When K3TiMn2Sb3Te (space group Cm) is calculated with r²SCAN+rVV10, the formation energy is -0.5 eV atom⁻¹.
We ran hybrid DFT (HSE06) on AgNiPd$_2$O$_6$ (space group C2/m) and found that its calculated E$_g$ is 1.4 eV.
We ran DFT (r2SCAN) on Sb2GaN2As (space group P3m1) (on the lattice of In2GaN2As) and found that its minimum optical phonon frequency ω$_{min}$ at the Γ point (imaginary modes negative) is -29.47 cm-1.
We ran DFT (PBEsol) on Na3ZnF6 (space group C2/m) (remark: without LO-TO splitting) and found that its highest phonon wavenumber at q = 0 (without LO–TO splitting) is 453 cm-1.
We ran r²SCAN+rVV10 on GaAl$_2$Te$_3$ (space group C2/m) and found that its energy above the convex hull is 2 meV/atom, its cohesive energy is 3.44 eV atom⁻¹, its ρ$_{calc}$ is 4.50 g cm⁻³ and its energy of formation including the spin-orbit interaction is -0.431 eV atom⁻¹.
When CoPd$_9$Tl$_2$As$_2$ (space group Cmm2) is calculated with DFT (r2SCAN), the ρ$_{calc}$ is 11.46 g cm⁻³, the decomposition energy (negative if stable) is 64 meV/atom, the cohesive energy is 3.96 eV atom⁻¹ and the DOS at the Fermi level is 0.18 per eV per atom.
We ran r²SCAN+rVV10 on tetragonal Zr$_3$GeO$_8$(101) with a rocksaline MgMoN$_2$(0001) overlayer and found that its ideal work of separation is 3.35 J/m2, its closest atomic contact across the interface is 1.91 Å and its interface dipole (ID) is 0.13 eV.
We ran DFT (r2SCAN) on MgNbFe$_4$ (space group F-43m) and found that its middle principal plasma frequency normalised by the highest is 1, its α$_{sol}$ (flat surface) is 40 %, its luminous transmittance in daylight (10 nm film) is 19 %, its localized surface plasmon resonance quality factor −ε$_1$/ε$_2$ at 633 nm is 0.00, its reflectivity at 633 nm is 56 % and its reflectance contrast between polarisations at 633 nm is 0 points.